First-principles data

With r²SCAN, we obtain for BaZnSi (space group P6_3/mmc, #194) a barium 5p occupation number per atom of 6.0, a Ba 5p-band center vs. E_F (occupied states) of -13.74 eV, a zinc 3d occupation number per atom of 10, a Zn 3d-band center vs. E_F (occupied states) of -7.37 eV, a silicon 3p occupation number per atom of 4.2 and a Si 3p-band center vs. E_F (occupied states) of -1.79 eV.